Calculated properties

brookite TiO2 (Pbca)
functional: GFN1-xTB (tight binding)
cell volume V (24 atoms): 230.7 Å³
volume per atom: 9.612 Å³

FePt2Ag (P4/mmm)
functional: LDA
cell volume (Z = 1): 56.51 Å³

TiGaB (P$\bar{6}$m2)
functional: PBEsol
unit-cell volume (Z = 1): 35.81 Å³
volume per atom: 11.94 Å³

SrMg$_6$AlIn (P4mm)
functional: PBEsol
volume of the unit cell: 221.8 Å³
number of atoms in the cell: 9

antimony(III) chloride (SbCl$_3$) (Ama2)
functional: PET-OMat-S+D3(BJ) (machine-learned potential)
conventional cell volume (16 atoms): 524.2 Å³
volume per atom: 32.76 Å³

ordered YP$_{0.75}$Sb$_{0.25}$ (Cmmm)
functional: PBEsol
unit cell volume: 377.0 Å³
number of atoms in the cell: 16

K$_4$SrSi$_3$O$_9$ (Ama2)
functional: r2SCAN
unit cell volume: 1042 Å³
number of atoms in the cell: 68
volume per atom: 15.32 Å³

CuPt-type InGaAs$_2$
functional: HSEsol
unit cell volume (hexagonal axes): 299.4 Å³
number of formula units Z: 3